Computed values

formula, symmetry, method, result
KAgSbSe3, No. 11, r2SCAN+rVV10, unit-cell volume (12 atoms) 326.8 Å³
Cs2MgBr2Cl2, No. 139, r²SCAN, unit-cell volume (14 atoms) 472.4 Å³
1T-titanium(IV) telluride, -, r2SCAN+rVV10, unit-cell volume (Z = 1) 81.93 Å³; volume per atom 27.31 Å³
ordered Ta1.5Nb0.5O5, No. 6, MACE-MPA-0 (machine-learned potential), unit-cell volume (14 atoms) 200.3 Å³
cubic antiperovskite Ca3SnO, -, GAM, unit-cell volume 117.9 Å³; number of formula units Z 1; volume per atom 23.58 Å³
CdZnS2, P-4m2, LDA, unit-cell volume 86.03 Å³; number of atoms in the cell 4
TaPt2, Immm, r²SCAN, unit-cell volume 94.68 Å³; number of atoms in the cell 6; volume per atom 15.78 Å³
GaAlNP, Pmm2, r²SCAN, unit-cell volume (Z = 1) 60.49 Å³
LiC, No. 71, PBEsol, unit-cell volume 91.16 Å³; number of formula units Z 4
IrAl, No. 198, r²SCAN, unit-cell volume 112.1 Å³; number of atoms in the cell 8
PdPt3As, No. 63, r²SCAN, unit-cell volume (20 atoms) 323.2 Å³; volume per atom 16.16 Å³
FeNiHf2O6, No. 146, SCAN+rVV10, unit-cell volume (hexagonal axes) 336.0 Å³; number of formula units Z 3; volume per atom 11.20 Å³
Sc2IrNi2Pt, C2/m, r²SCAN, unit-cell volume (Z = 2) 181.4 Å³
CdZn3Sb8O16, No. 1, r2SCAN+rVV10, unit-cell volume (28 atoms) 436.5 Å³
BaGa2Te4, No. 66, PBEsol, unit-cell volume 948.8 Å³; number of formula units Z 4
Fe4AsP3Se4, No. 1, MACE-MPA-0 (machine-learned potential), unit-cell volume (Z = 1) 176.9 Å³
cubic TiS2, Fd-3m, SG4, unit-cell volume 881.3 Å³; number of atoms in the cell 48; volume per atom 18.36 Å³
KNbTe2, No. 8, r2SCAN+rVV10, unit-cell volume 696.5 Å³; number of formula units Z 6
Ru2ZrGe, No. 123, LDA, unit-cell volume (Z = 1) 58.44 Å³
MgZnCdO3, P1, r²SCAN, unit-cell volume 157.4 Å³; number of formula units Z 2; volume per atom 13.12 Å³
Ag2LaAlS4, No. 121, r²SCAN, unit-cell volume 345.3 Å³; number of atoms in the cell 16
Ba3Y2H2O5, No. 44, r²SCAN, unit-cell volume (Z = 2) 445.0 Å³
niobium tin carbide MAX phase, -, r2SCAN+D4, unit-cell volume (Z = 2) 126.4 Å³
CrSe3, No. 14, r2SCAN+rVV10, unit-cell volume (32 atoms) 710.7 Å³